Simulation summary

Q: What does r²SCAN+rVV10 give for CuAlS2(110) [I-42d] deposited on LaAlO3(11-20) [R-3c]?
A: The work of separation per unit area is 1.68 J m⁻², the shortest interatomic distance across the interface is 1.87 Å and the interfacial dipole energy is 1.51 eV.

Q: What does r²SCAN+rVV10 give for Mo(110) [Im-3m] deposited on BN(110) [F-43m] (remark: this method failed a lab check: work of separation)?
A: The work of separation per unit area is 3.24 J m⁻².

Q: What does r²SCAN+rVV10 give for InGaSb2(100) [P-4m2] [zincblende (110)] deposited on CdSe(110) [F-43m]?
A: The work of separation per unit interface area is 1.05 J m⁻², the shortest interatomic distance across the interface is 2.65 Å and the dipole at the interface is -0.37 eV.

Q: What does r²SCAN+rVV10 give for CsCuO(110) [Cmcm] deposited on Ba5Nb4O15(0001) [P-3m1]?
A: The work of separation per unit area is 0.628 J m⁻², the shortest interatomic distance across the interface is 2.70 Å and the interfacial dipole energy is -1.39 eV.